Calculated properties

formula; space group; method; unit cell volume (10 atoms) [Å³]
LuAlO3; P21/m; DFT (LDA); 126.0